{"formula": "ClInSe", "sg": "Cm", "xc": "HSE06+D3", "cell volume V [Å³]": 456.8, "number of formula units Z": 6, "volume per atom [Å³]": 25.38}